Calculated properties

Task: estimate the DFT (PBE) result for Cl2Fe2O5Sr3 [I4/mmm, #139].
Answer: cell volume V (Z = 2) 389.0 Å³

Task: estimate the PET-MAD-S 1.6 (machine-learned potential) result for Cs2AsPS6 [Imm2].
Answer: conventional cell volume 632.9 Å³ and number of atoms in the cell 20

Q: What does DFT (PBEsol) give for AsCaCu [P4/nmm, #129]?
A: The conventional cell volume (6 atoms) is 113.4 Å³ and the volume per atom is 18.90 Å³.

Task: estimate the DFT-LDA result for Pb4Mg2Se5Te [P-3m1].
Answer: volume of the unit cell 309.0 Å³, number of formula units Z 1 and volume per atom 25.75 Å³